First-principles data

| Formula | Symmetry | Method | Absorption of a small sphere in water (400 to 700 nm) [μm²/μm³] | Absorption of a small sphere in water (700 to 1350 nm) [μm²/μm³] |
|---|---|---|---|---|
| tetragonal PdTiHf<sub>2</sub>N | P4/mmm, no. 123 | r²SCAN | 15 | 5.2 |